{"compound": "CsNdTa2O7", "space_group": "P4/mmm", "system": "holes", "method": "HSE06", "Seebeck coefficient at 300 K and a carrier concentration of 1e+18 cm⁻³ [μV/K]": 675, "Seebeck coefficient at 300 K and a carrier concentration of 1e+19 cm⁻³ [μV/K]": 477, "Seebeck coefficient at 300 K and a carrier concentration of 1e+20 cm⁻³ [μV/K]": 281, "Seebeck coefficient at 300 K and a carrier concentration of 1e+21 cm⁻³ [μV/K]": 101}
{"compound": "Nb5P3", "space_group": "I4/mcm", "method": "GGA-PBEsol", "volume per atom [Å^3/atom]": 15}